First-principles data

Calculations on K2Pb(OH)6 in R-3 with r²SCAN yield a B<sub>0</sub> of 38 GPa.
Calculations on a Li substitutional on Sr in tetragonal Sr<sub>4</sub>SbAsO in No. 107 (crystallographic site 4b, atomic coordinates (0, 0.5, 0.16)) with r2SCAN+rVV10 with HSE06 band edges (remark: further charges may be stable) yield a PL band width W(300 K) for electron capture by the 0 state of 0.34 eV.